DFT results

Calculations on CsReBrCl3 (Ama2) with HSE06 yield a computed energy gap of 1.84 eV. With MS-B86bl, we obtain for cubic LiTiRhPb (F-43m) (uniaxially strained by -0.5% along [001]) a computed energy gap of 1.11 eV. Calculations on monoclinic Sr12Au5N2 (C2/m) with r²SCAN yield an average net Bader charge per Sr atom of 1.23 e, an average net Bader charge per Au atom of -2.14 e and an average net Bader charge per N atom of -2.06 e. Calculations on triclinic Mn3Cr3Te2O16 (P1) with r2SCAN+U yield an energy above the convex hull of 100 meV per atom, a D_calc of 5.12 g cm⁻³ and a formation energy with SOC of -1.737 eV/atom. Calculations on monoclinic Sr2LaIrO6 (C2/m) with r²SCAN yield an electric field gradient Vzz at Sr of -2.91 ×10²¹ V/m², an electric field gradient asymmetry η at the strontium nucleus of 0.41, a magnitude of the Sr quadrupole coupling constant of 21.4 MHz, a highest pure quadrupole resonance frequency of strontium of 3.52 MHz, an electric field gradient Vzz at La of -8.86 ×10²¹ V/m² and an electric field gradient asymmetry η at the lanthanum nucleus of 0.59. Calculations on free carriers (electrons) in orthorhombic Ag3(PF6)F2 (C222) with HSE06 + spin-orbit coupling yield a thermopower S with 1e+18 carriers/cm³ at 300 K of -458 μV K⁻¹, a thermopower S with 1e+19 carriers/cm³ at 300 K of -264 μV K⁻¹, a thermopower S with 1e+20 carriers/cm³ at 300 K of -99 μV K⁻¹ and a thermopower S with 1e+21 carriers/cm³ at 300 K of -22 μV K⁻¹. Calculations on tetragonal Ce3PuO4Cl4 (P4mm) with r2SCAN+U yield an energy above the convex hull of 1 meV per atom and a D_calc of 6.35 g cm⁻³. Calculations on the tetragonal Nb5Mn4P4(100) surface (I4/m) (terminated by a half-occupied layer of Nb over a half-occupied layer of P, a half-occupied layer of Nb and Nb) with r²SCAN yield a change in distance of the outermost Nb atoms from the slab midplane on relaxation of -0.30 angstrom. With r²SCAN, we obtain for MgRuSn4 (I4/mcm) a Drude plasma frequency of 2.5 eV, a ⟨v_F²⟩^(1/2) of 0.45 ×10⁶ m/s, a Fermi-level density of states g(EF) summed over spin of 0.25 per eV per atom, a λ of 0.26, an electron–phonon transport coupling constant λtr of 0.26 and a phonon energy at 50% of the integrated transport EPC strength λtr of 16 meV. Calculations on orthorhombic HfNb3Pt8 (Immm) with vdW-DF yield a density of states N(E) averaged over approximately EF ± 0.4 eV of 0.425 states/eV per atom. Calculations on rhombohedral KZn4P3 (R-3m) with r²SCAN (remark: without LO-TO splitting) yield a highest-frequency Γ mode without LO–TO splitting of 328 cm-1. With r2SCAN shifted to the HSE06 gap, we obtain for AgInS2 (Pna21) a refractive index along the a axis at 589 nm of 2.61, a refractive index for 589 nm light polarised parallel to the b-axis of 2.65 and a RI at 589 nm (along c) of 2.68. In the lab, AgInS2 (chalcopyrite, I-42d) shows a refractive index of 2.5. Calculations on Ba2GdNpO6 (Fm-3m) with r²SCAN yield an E(VB) − E(VB−1) in the spin channel of the valence-band maximum of 0.63 eV. With r²SCAN, we obtain for tetragonal CrRu2Zn (P4/mmm) a DOS at the Fermi level of 0.80 per eV per atom. With r2SCAN+rVV10, we obtain for amorphous ZnO-MgO-ZrO2 (15 mol% MgO and 11 mol% ZrO2, balance ZnO) (remark: a learned potential made the glass; this method failed its lab check; its conductivities tend to be low) an Allen–Feldman thermal conductivity κAF at 300 K of 0.825 W/m-K and a thermal diffusivity D at T = 300 K of 0.306 mm²/s. Calculations on wurtzite-derived Mg2PN3 with r²SCAN yield a band-gap shift per unit pressure of 50.8 meV/GPa, a computed derivative of the band gap with respect to ln V of -8.09 eV, a computed derivative of the smallest direct gap with respect to ln V of -2.76 eV and a K of 159 GPa.